Calculations on MgZrIr in Pnma with r²SCAN yield a number of electrons in occupied 4d states per Zr atom of 3.3, a mean energy of the filled zirconium 4d states measured from the Fermi level of -2.50 eV, a number of electrons in occupied 5d states per Ir atom of 8.2 and a mean energy of the filled iridium 5d states measured from the Fermi level of -2.91 eV.

With r2SCAN+rVV10, we obtain for C14H14Mn2NO8P in P-1 a number of electrons in occupied 2p states per C atom of 2.6, a DOS-weighted average of E − E_VBM over occupied C 2p states of -5.25 eV, a number of electrons in occupied 3p states per P atom of 2.8, a DOS-weighted average of E − E_VBM over occupied P 3p states of -3.25 eV, a number of electrons in occupied 2p states per O atom of 4.4 and a DOS-weighted average of E − E_VBM over occupied O 2p states of -6.16 eV.

Calculations on monoclinic intermetallic EuThPd2 in P2_1/m with r²SCAN yield a number of electrons in occupied 5f states per Th atom of 0.5, a mean energy of the filled thorium 5f states measured from the Fermi level of -2.58 eV, a number of electrons in occupied 4d states per Pd atom of 9.2 and a mean energy of the filled palladium 4d states measured from the Fermi level of -3.62 eV.

Calculations on tetragonal intermetallic Y4PdIn3 in P4/mmm with r²SCAN yield a number of electrons in occupied 5p states per In atom of 2.3 and a mean energy of the filled indium 5p states measured from the Fermi level of -2.19 eV.

With r²SCAN, we obtain for Ca5LaTl6 in Cmmm a number of electrons in occupied 5d states per La atom of 2.2, a mean energy of the filled lanthanum 5d states measured from the Fermi level of -2.10 eV, a number of electrons in occupied 4f states per La atom of 0.1, a mean energy of the filled lanthanum 4f states measured from the Fermi level of -1.06 eV, a number of electrons in occupied 6s states per Tl atom of 1.6 and a mean energy of the filled thallium 6s states measured from the Fermi level of -6.65 eV.

Calculations on tetragonal CrAsO4 (chromium arsenate) in I4_1md with r2SCAN+U yield a number of electrons in occupied 2p states per O atom of 4.9 and a DOS-weighted average of E − E_VBM over occupied O 2p states of -4.20 eV.

Calculations on orthorhombic Rh2SiSb in Pmc2_1 with r²SCAN yield a number of electrons in occupied 4d states per Rh atom of 8.4, a mean energy of the filled rhodium 4d states measured from the Fermi level of -3.11 eV, a number of electrons in occupied 3p states per Si atom of 2.6, a mean energy of the filled silicon 3p states measured from the Fermi level of -3.95 eV, a number of electrons in occupied 5s states per Sb atom of 1.5 and a mean energy of the filled antimony 5s states measured from the Fermi level of -10.34 eV.

Calculations on monoclinic sodium calcium osmium oxide Na3Ca2OsO6 in C2/m with r²SCAN yield a number of electrons in occupied 5d states per Os atom of 5.3, a DOS-weighted average of E − E_VBM over occupied Os 5d states of -4.14 eV, a number of electrons in occupied 2p states per O atom of 5.2 and a DOS-weighted average of E − E_VBM over occupied O 2p states of -3.06 eV.

With r2SCAN+U, we obtain for CaFeV(P2O7)2 in P1 a number of electrons in occupied 3d states per Fe atom of 5.6, a DOS-weighted average of E − E_VBM over occupied Fe 3d states of -7.27 eV, a number of electrons in occupied 3d states per V atom of 3.0, a DOS-weighted average of E − E_VBM over occupied V 3d states of -2.17 eV, a number of electrons in occupied 3p states per P atom of 1.1 and a DOS-weighted average of E − E_VBM over occupied P 3p states of -6.84 eV.

With r²SCAN, we obtain for YMnRuC2 in I-4m2 a number of electrons in occupied 2p states per C atom of 3.3 and a mean energy of the filled carbon 2p states measured from the Fermi level of -4.59 eV.

Calculations on tetragonal Pb2Cu(OH)2Br3 in I4_1/acd with r2SCAN+rVV10 yield a number of electrons in occupied 2p states per O atom of 4.9, a DOS-weighted average of E − E_VBM over occupied O 2p states of -4.91 eV, a number of electrons in occupied 1s states per H atom of 0.3, a DOS-weighted average of E − E_VBM over occupied H 1s states of -7.18 eV, a number of electrons in occupied 4p states per Br atom of 5.5 and a DOS-weighted average of E − E_VBM over occupied Br 4p states of -3.24 eV.

With r²SCAN, we obtain for Nb4C3P in P63/mmc a number of electrons in occupied 4d states per Nb atom of 4.0, a number of electrons in occupied 2p states per C atom of 3.2, a mean energy of the filled carbon 2p states measured from the Fermi level of -4.61 eV, a number of electrons in occupied 3p states per P atom of 3.6 and a mean energy of the filled phosphorus 3p states measured from the Fermi level of -4.35 eV.